Calculated properties

compound	space group	case	method	remark	result
Ba2ZrTiN4	P4mm	evaluated at temperature T = 300 K	r2SCAN meta-GGA	-	single-grain lattice thermal conductivity κl (a axis, 100 nm grain) 4.7 W m⁻¹ K⁻¹; lattice thermal conductivity κL of an individual 100 nm crystallite along the b axis 4.7 W m⁻¹ K⁻¹; κL along c in a single 100 nm grain 2.6 W m⁻¹ K⁻¹
8H-ZnS	P6_3mc	P_S center, Wyckoff 2b, x = 1/3, y = 2/3, z = 0.22, at the chemical potential limit most favourable to the defect	r2SCAN with HSE06 band edges	-	energy of defect formation with the Fermi level at the gap centre 0.61 eV
Ge3S2I2	C2/m	sheet, 2-layer	DFT-LDA	doubtful	hole eff. mass (directional harmonic avg.) 0.143 m_e
cubic Sc2O3	-	Mn_Sc center, Wyckoff position 24d at (0.29, 0, 0.25)	r2SCAN with HSE06 band edges	-	ZPL energy for hole capture by the -1 charge state 3.29 eV; lattice relaxation energy for hole capture by the -1 charge state 1.21 eV; average phonon energy for hole capture in charge state -1 60 meV; S (Huang–Rhys, lower bound) for h⁺ capture at q = -1 20.0; crossing-point barrier for nonradiative multiphonon hole capture by the center in charge state -1 0.90 eV; luminescence peak if a centre of charge -1 captures a hole radiatively 2.08 eV
KW3Cl9	P-31m	-	r2SCAN+U and PBEsol+U	-	high-frequency dielectric constant 3.55; ionic permittivity 2.70; real part of the refractive index 1.88; n_max − n_min 0.022; electronic zero-frequency reflectivity R(0) 0.094; αel 37.0 Å³ per formula unit
SrBi	P4/mmm	-	r2SCAN+rVV10	-	N(EF) including spin-orbit coupling 0.66 per eV per atom
CaRh2In	P4/mmm	-	r2SCAN meta-GGA	-	EFG Vzz (In) 5.54 ×10²¹ V/m²; (Vxx − Vyy)/Vzz at the In site 0.00; size of the In NMR quadrupolar coupling CQ 103 MHz; In NQR frequency ν_NQR (highest line) 17.2 MHz
ordered MgIn0.75Al0.25	P4/mmm	-	r2SCAN meta-GGA	-	In 5s electron count per atom (filled states) 1.5; barycentre of the filled part of the In 5s band referenced to the Fermi energy -5.36 eV; In 5p electron count per atom (filled states) 2.7; barycentre of the filled part of the In 5p band referenced to the Fermi energy -3.04 eV; Al 3p electron count per atom (filled states) 2.8; barycentre of the filled part of the Al 3p band referenced to the Fermi energy -3.02 eV
corundum (Al2O3)	-	(Hf_Al + Si_Al) complex	HSE06 hybrid DFT	-	total spin moment for q = +2 0 Bohr magnetons; total spin moment for q = 0 0 Bohr magnetons; total spin moment for q = -2 0 Bohr magnetons
monoclinic As2Se3	P21/c	Se on As's site, site 4e at 0.37 0.2 0.76	r2SCAN+rVV10 with HSE06 band edges	-	no. of unpaired electrons for defect charge +1 0.00; no. of unpaired electrons for defect charge 0 1; no. of unpaired electrons for defect charge -1 0.00
NbSnSb	Fddd	-	r2SCAN meta-GGA	-	calculated band gap with SOC 0.00 eV
Cd2OS	I-42d	holes	r2SCAN+SOC	The undoped crystal's own electrons and holes change the coefficient by 10 μV/K or more up to 10¹⁸ per cm³ at 600 K and up to 10¹⁹ at 900 K, and the second set's often at heavier doping and lower temperature too. Those values, of which some even have their sign reversed, hang on the gap, and on giving electrons and holes the same relaxation time. r2SCAN usually makes a gap too narrow. HSE06 gives these bands a gap of 1.33 eV	thermopower S with 1e+18 carriers/cm³ at 900 K -184 μV K⁻¹; thermopower S with 1e+19 carriers/cm³ at 900 K 490 μV K⁻¹; thermopower S with 1e+20 carriers/cm³ at 900 K 377 μV K⁻¹; thermopower S with 1e+21 carriers/cm³ at 900 K 200 μV K⁻¹